Computed values

SmHoO2Se (space group P21/m, No. 11) was studied in r²SCAN, where its shortest Ho–O distance equals 2.19 angstrom, its shortest Sm–O distance equals 2.27 angstrom and its shortest Ho–Se distance equals 2.95 angstrom.
Within r²SCAN, Ba2AuAs (space group Fm-3m) is found to have a calculated density of 7.13 g/cm^3 and a cohesive energy of the solid of 3.73 eV/atom.
Within r²SCAN, Cu4Zn5Al (space group C2/m, No. 12) is found to have a reflectivity (450 nm) of 61 %, a reflectivity (550 nm) of 71 %, a reflectivity (633 nm) of 77 % and a reflectivity (650 nm) of 78 %.
Within PET-OMAD-S+D3(BJ) (machine-learned potential), ordered SrS0.5Te0.5 (space group P4/mmm, No. 123) is found to have a lowest q = 0 optical phonon frequency ν_opt (minus sign if imaginary) of 52.42 1/cm.
NiPaU2S5 (space group Cmc21) was studied in r²SCAN, where its Fermi-level density of states equals 0.28 per eV per atom.
Within r2SCAN+rVV10, Sr3In2As4 (space group C2/c, No. 15) (remark: without LO-TO splitting) is found to have a highest Γ-point phonon frequency of 229 1/cm.
Sc2NiIr (space group P4/mmm, No. 123) was studied in r²SCAN, where its unscreened Drude ħω_p equals 5.20 eV, its minimum unscreened plasma energy over polarizations equals 4.51 eV, its ħω of the lowest plasmon equals 13.34 eV, its Q_LSP (−ε′/ε″) at 633 nm equals 0.44, its solar absorptivity of the opaque material equals 41 % and its luminous transmittance of a 10 nm thick film equals 47 %.
Within r²SCAN, Cu3Ag (space group Imma, No. 74) is found to have an interband part of Im ε(ω) at a photon energy of 0.5 eV of 19, an interband part of Im ε(ω) at a photon energy of 0.75 eV of 4.1, an interband part of Im ε(ω) at a photon energy of 1 eV of 1.6, an interband part of Im ε(ω) at a photon energy of 1.25 eV of 0.82, an interband part of Im ε(ω) at a photon energy of 1.5 eV of 0.50 and an interband part of Im ε(ω) at a photon energy of 2 eV of 5.8.
Free holes in PtP2S6 (space group C2, No. 5) was studied in HSE06 + spin-orbit coupling, where its max. power factor/τ (Seebeck magnitude ≥ 100 μV/K, T = 300 K) equals 8.3 ×10¹⁰ W/(m K² s).
Within r²SCAN, NbW2Mo (space group F-43m, No. 216) is found to have a number of electrons in occupied 4d states per Nb atom of 4.2, a DOS-weighted average of E − EF over occupied Nb 4d states of -2.50 eV, a number of electrons in occupied 5d states per W atom of 4.9, a DOS-weighted average of E − EF over occupied W 5d states of -2.59 eV, a number of electrons in occupied 4d states per Mo atom of 5.2 and a DOS-weighted average of E − EF over occupied Mo 4d states of -2.51 eV.
ScIr2Ga4 (space group R-3m, No. 166) was studied in optPBE-vdW, where its average volume per atom equals 16.7 Å³/atom.
CsRb2MgF5 (space group Immm) was studied in r²SCAN, where its VB1–VB2 splitting equals 0.00 eV.
AgAlBrCl3 (space group P1, No. 1) was studied in r2SCAN+rVV10, where its mh* (5° from b*) equals 2.0 m_0, its mh at 20° to the (100) plane normal equals 2.6 m_0 and its hole effective mass mh* at 3° from [001] equals 16 m_0.
NbV4Ga (space group Cmmm, No. 65) was studied in r²SCAN, where its bulk modulus B equals 124 GPa.
Gd2O3 (space group Ia-3) was studied in HSE06, on the structure from r2SCAN, where its ion-clamped dielectric constant from the HSE06 hybrid functional equals 3.74. Experimentally, it has an electronic permittivity of 4.4 (square of refractive index).
Rh2AuAl (space group P4/mmm, No. 123) was studied in r²SCAN, where its interband part of Im ε(ω) at a photon energy of 0.5 eV equals 50, its interband part of Im ε(ω) at a photon energy of 0.75 eV equals 33, its interband part of Im ε(ω) at a photon energy of 1 eV equals 24, its interband part of Im ε(ω) at a photon energy of 1.25 eV equals 21, its interband part of Im ε(ω) at a photon energy of 1.5 eV equals 21 and its interband part of Im ε(ω) at a photon energy of 2 eV equals 18.
Within r²SCAN, Pu(BH4)2 (space group R-3m, No. 166) is found to have a real dielectric function ε1(633 nm) of 2.5 and an imaginary part of the dielectric constant at a wavelength of 633 nm of 1.6.
Within r²SCAN, CoPd5P (space group P4/mmm) is found to have a formation energy of -0.30 eV/atom.
V4Cr2Al3C3 (space group C2/c, No. 15) was studied in r²SCAN, where its G equals 139 GPa, its tensile modulus equals 325 GPa, its lateral contraction ratio ν equals 0.17, its calculated density equals 5.04 g/cm^3, its bulk modulus (K) equals 165 GPa and its AU equals 0.06.
Within r²SCAN, AuIn5 (space group C2/m, No. 12) is found to have an unscreened Drude ħω_p of 7.24 eV, a minimum unscreened plasma energy over polarizations of 6.46 eV, a ħω of the lowest plasmon of 11.00 eV, a Q_LSP (−ε′/ε″) at 633 nm of 1.6, a solar absorptivity of the opaque material of 16 % and a luminous transmittance of a 10 nm thick film of 15 %.
Within r2SCAN+rVV10, P-4m2 AlGaAs2(100) [zincblende (110)] on P42/mnm SnO2(110), fit 3 is found to have a W_sep of 1.67 J/m^2, a smallest cross-interface atomic separation of 1.75 angstrom and an interfacial dipole energy of -1.18 eV.
Cr2TiO4 (space group I41/amd, No. 141) (evaluated at temperature T = 300 K) was studied in r2SCAN+U, where its phonon thermal conductivity along the a axis equals 12 W m⁻¹ K⁻¹, its κph ∥ b equals 12 W m⁻¹ K⁻¹ and its lattice thermal conductivity along the c axis equals 1.7 W m⁻¹ K⁻¹.
Within r2SCAN+U, Np2O2Br5 (space group C2/m) is found to have a μ_0M_s of 0.22 T and a spin polarization at the Fermi level of 100 %.
MgPd4Ag4 (space group I4/mmm, No. 139) was studied in vdW-DF2 (remark: doubtful: it includes the strain energy of another functional's geometry), where its formation energy equals -0.12 eV/atom.
Y2Ga2Al (space group C2/m, No. 12) was studied in r²SCAN, where its Fermi-level density of states equals 0.47 per eV per atom.
Within HSE06, Nb2V2CN3 (space group P2/m, No. 10) is found to have an electronic density of states near the Fermi level (within about 0.2 eV) of 0.336 states/eV per atom.
Within r²SCAN, ordered Ta0.8Nb0.2C (space group R-3m, No. 166) is found to have a G of 202 GPa and a tensile modulus of 504 GPa.
wolframite InTaO4 (space group P2/c, No. 13) (biaxially strained by +1% in the (001) plane) was studied in r²SCAN, where its lowest q = 0 optical phonon frequency ν_opt (minus sign if imaginary) equals 106.4 1/cm.
Si(110) with a Re2P overlayer was studied in r2SCAN with HSE06 band edges (remark: this method failed its lab check), where its ΦBn equals 0.52 eV and its ΦBp equals 0.60 eV.
Within r²SCAN, Co2Ni4Al9 (space group R3, No. 146) is found to have a calculated density of 4.909 g/cm^3, an average nearest-neighbor distance ⟨dNN⟩ of 2.411 angstrom, an a-axis lattice constant of 6.910 angstrom, a length of lattice vector c of 14.61 angstrom, an average bond length from Co to its 11 closest atoms of 2.514 angstrom and an average bond length from Ni to its 11 closest atoms of 2.529 angstrom.
BaNbV2O8 (space group P-3m1, No. 164) was studied in HSE06, where its calculated single-spin-channel band gap equals 4.49 eV.
Within r²SCAN, CoRhAs (space group P4/nmm) is found to have a slope of ln(magnetic moment) vs. ln(volume) of 4.78 and a bulk modulus (K) of 197 GPa.